Task: estimate the r2SCAN meta-GGA result for tetragonal Ni4MgLa2Sb3 in P-4m2, No. 115.
Answer: ratio of absorption cross-section to particle volume for a small sphere suspended in water at wavelengths of 400 to 700 nm 19 μm²/μm³ and ratio of absorption cross-section to particle volume for a small sphere suspended in water at wavelengths of 700 to 1350 nm 8.5 μm²/μm³

Task: estimate the r2SCAN meta-GGA result for trigonal Sc3CNS in P-3m1, No. 164.
Answer: ratio of absorption cross-section to particle volume for a small sphere suspended in water at wavelengths of 400 to 700 nm 13 μm²/μm³ and ratio of absorption cross-section to particle volume for a small sphere suspended in water at wavelengths of 700 to 1350 nm 7.3 μm²/μm³

Task: estimate the r2SCAN meta-GGA result for monoclinic Zn3CuSc in P2_1/m, No. 11.
Answer: ratio of absorption cross-section to particle volume for a small sphere suspended in water at wavelengths of 400 to 700 nm 19 μm²/μm³ and ratio of absorption cross-section to particle volume for a small sphere suspended in water at wavelengths of 700 to 1350 nm 4.8 μm²/μm³

Q: What does r2SCAN meta-GGA give for tetragonal Cu2Pd6Mg in P4_2/mnm, No. 136?
A: The ratio of absorption cross-section to particle volume for a small sphere suspended in water at wavelengths of 400 to 700 nm is 20 μm²/μm³ and the ratio of absorption cross-section to particle volume for a small sphere suspended in water at wavelengths of 700 to 1350 nm is 4.2 μm²/μm³.